Simulation summary

monoclinic Pd3PtGe4 in Pm was studied in DFT-PBEsol, where its unit-cell volume equals 127.4 Å³ and its number of formula units Z equals 1.
Within r2SCAN+rVV10, monoclinic Pb4H8N2S2 in C2/c is found to have a volume of the conventional unit cell of 1029 Å³ and a number of atoms in the cell of 64.
trigonal Ti2CN4 in P-3m1 was studied in DFT-PBEsol, where its unit cell volume (7 atoms) equals 72.38 Å³.
zinc-blende AlAs in F-43m was studied in DFT (LDA), where its conventional cell volume equals 179.0 Å³ and its number of formula units Z equals 4.
monoclinic HgZn2AsI3 in Pm was studied in BEEF-vdW, where its unit cell volume equals 263.1 Å³, its number of formula units Z equals 1 and its volume per atom equals 37.59 Å³.
orthorhombic PtCo5TaTi in Pmm2 was studied in BLYP, where its volume of the conventional unit cell equals 102.8 Å³, its number of atoms in the cell equals 8 and its volume per atom equals 12.86 Å³.
Pd5Si in Cmmm was studied in DFT (r2SCAN), where its cell volume (12 atoms) equals 177.2 Å³.
Within DFT (r2SCAN), rhombohedral HgPtCs2 in R3m is found to have a cell volume V (hexagonal axes, 12 atoms) of 564.7 Å³ and a volume per atom of 47.06 Å³.
rhombohedral LaCsS2 in R3m was studied in DFT (r2SCAN), where its unit cell volume (hexagonal axes, Z = 3) equals 395.6 Å³ and its volume per atom equals 32.97 Å³.
Within PET-OMat-S (machine-learned potential), TaAl8 in I4/mmm is found to have a unit cell volume (18 atoms) of 298.4 Å³.
TcAgF6 in R-3 was studied in DFT (r2SCAN), where its unit cell volume (hexagonal axes) equals 346.6 Å³ and its number of formula units Z equals 3.
Within DFT (r2SCAN), tetragonal Mn5KGe3 in P4/nmm is found to have a volume of the unit cell of 340.0 Å³ and a number of atoms in the cell of 18.
Within SevenNet-l3i5 (machine-learned potential), rhombohedral Ni3IrGeSi3 in R3 is found to have a cell volume V (hexagonal axes, Z = 3) of 303.6 Å³ and a volume per atom of 12.65 Å³.
Within DFT (r2SCAN), orthorhombic CdAl2Ir21 in Immm is found to have a conventional cell volume of 686.0 Å³ and a number of atoms in the cell of 48.
tetragonal SnAuRuEr in I-4m2 was studied in PET-OMat-S (machine-learned potential), where its cell volume V equals 156.2 Å³ and its number of atoms in the cell equals 8.
Within DFT (r2SCAN), wurtzite indium antimonide in P63mc is found to have a unit-cell volume (Z = 2) of 140.9 Å³ and a volume per atom of 35.24 Å³.
monoclinic Sc2YSe4 in P2/m was studied in DFT (r2SCAN), where its volume of the unit cell equals 170.9 Å³ and its number of atoms in the cell equals 7.
Within DFT-PBEsol, cubic palladium diphosphide in Pa-3 is found to have a cell volume (12 atoms) of 184.7 Å³.
monoclinic Ca2Ba2SiGeTe8 in Pm was studied in hybrid DFT (HSE06), where its cell volume equals 498.0 Å³ and its number of formula units Z equals 1.
Within DFT (r2SCAN), trigonal AlCuLi in P-3m1 is found to have a volume of the conventional unit cell (6 atoms) of 79.38 Å³ and a volume per atom of 13.23 Å³.
tetragonal NaLaOS in P4/nmm was studied in DFT (r2SCAN), where its unit cell volume (8 atoms) equals 159.1 Å³.
Within DFT-PBEsol, GeSi3O8 in Cmmm is found to have a cell volume V of 197.8 Å³ and a number of atoms in the cell of 24.
monoclinic AsPS3 in P21/c was studied in r2SCAN+rVV10, where its unit-cell volume (20 atoms) equals 462.0 Å³ and its volume per atom equals 23.10 Å³.
Within r2SCAN+rVV10, tetragonal Cd8Ag4La in I4/mmm is found to have a cell volume (26 atoms) of 537.9 Å³ and a volume per atom of 20.69 Å³.
Within PET-OMAD-S (machine-learned potential), monoclinic Al6P5As in C2 is found to have a volume of the unit cell of 500.1 Å³ and a number of atoms in the cell of 24.
orthorhombic ZnMg2PbSeTe3 in Amm2 was studied in DFT-PBEsol, where its unit cell volume equals 417.3 Å³ and its number of atoms in the cell equals 16.
Within vdW-DF3-opt2, orthorhombic OsSbP in Pmn21 is found to have a conventional cell volume of 108.8 Å³ and a number of atoms in the cell of 6.
KMgBi in P4/nmm was studied in DFT (r2SCAN), where its volume of the unit cell equals 201.2 Å³, its number of atoms in the cell equals 6 and its volume per atom equals 33.53 Å³.
Within DFT (LDA), orthorhombic Pd2FeMg in Pmmm (remark: not the ground state) is found to have a unit-cell volume of 55.55 Å³ and a number of formula units Z of 1.
Within PET-OMat-S (machine-learned potential), Rh2Sn3Si in Fmm2 is found to have a unit cell volume of 451.7 Å³ and a number of atoms in the cell of 24.
Within DFT-PBEsol, Pb2TiNbO6 in P4/mmm is found to have a cell volume V (10 atoms) of 126.2 Å³ and a volume per atom of 12.62 Å³.
Within DFT-PBE, tetragonal MoRbF3 in I4/mmm is found to have a unit cell volume of 384.6 Å³, a number of atoms in the cell of 20 and a volume per atom of 19.23 Å³.